DFT results

Within r2SCAN+D3(BJ), As1 Au3 Cs1 Rb2 Sb1 (R3m) (remark: doubtful: it includes the strain energy of another functional's geometry) is found to have an excess enthalpy over a mechanical mixture of R-3m CsRb2Au3As2 and R-3m CsRb2Au3Sb2 of 3.230 meV/atom.